DFT results

Sr<sub>2</sub>AuSb in Fm-3m; r²SCAN0; calculated E<sub>g</sub> 1.60 eV
ZnSb<sub>4</sub>(NH<sub>3</sub>)<sub>6</sub>S<sub>7</sub> in P-1, 121Sb Mössbauer effect; r²SCAN+rVV10; mean isomer shift δ with respect to InSb -4.17 mm/s